compound & space group & functional & result \\
\hline
orthorhombic SnAg$_2$TeS$_2$ & Imm2 & r²SCAN+rVV10 & electron effective mass along the a axis 0.077 m0; electron effective mass along [001] 0.11 m0; electron effective mass m$_e$* along the b direction 0.16 m0 \\
triclinic Mo$_4$Nd$_2$O$_{15}$ & P-1 & DFT-r2SCAN & m$_e$* at 4° from a 21 m0 \\
orthorhombic SrH$_4$S$_3$ & Pmc2$_1$ & r²SCAN+rVV10 & electron effective mass m$_e$* along the b direction 0.58 m0; electron effective mass along the a axis 1.1 m0; electron effective mass along [001] 1.8 m0 \\
monoclinic SnCoLi$_4$O$_6$ & C2 & r²SCAN+U & electron effective mass m$_e$* along the b direction 7.6 m0; electron effective mass along a direction 9° from [10−1] 15 m0; electron effective mass along a direction 9° from [101] 18 m0 \\
trigonal NiTlCsBr$_6$ & P312 & r²SCAN+U+rVV10 & conduction-band effective mass parallel to the ab plane 1.2 m0; electron effective mass along [001] 1.5 m0 \\
monoclinic ThLi$_2$Te$_3$ & C2/m & r²SCAN+rVV10 & electron effective mass along a direction 2° from [101] 0.43 m0; electron effective mass m$_e$* along the b direction 0.49 m0; electron effective mass along a direction 3° from [10−1] 1.3 m0 \\
orthorhombic FrOH·H$_2$O & Cmc2$_1$ & DFT-r2SCAN & electron effective mass along the a axis 0.35 m0; electron effective mass along [001] 0.37 m0; electron effective mass m$_e$* along the b direction 0.38 m0 \\
monoclinic CoAgF$_5$ & C2/m & r²SCAN+U & m$_e$* at 15° from a 3.3 m0; electron effective mass m$_e$* along the b direction 3.6 m0; electron effective mass along a direction 15° from the reciprocal axis c* 20 m0 \\
monoclinic SnY$_2$F$_8$ & C2/m & DFT-r2SCAN & electron effective mass along a direction 25° from [10−1] 0.62 m0; electron effective mass along a direction 3° from [101] 2.2 m0; electron effective mass m$_e$* along the b direction 2.4 m0 \\
tetragonal AuCs$_2$Cl$_5$ & I4mm & r²SCAN+rVV10 & conduction-band effective mass parallel to the ab plane 2.2 m0 \\
triclinic TaSbO$_4$ & P-1 & DFT-r2SCAN & electron effective mass in a direction tilted 3 degrees from the c axis 1.3 m0; m$_e$* at 7° from a 2.6 m0; effective mass of electrons (7° from the normal to the a–c plane) 11 m0 \\
C4H12N4O7Zn & P-1 & r²SCAN+rVV10 & m$_e$* at 2° from a 8.0 m0 \\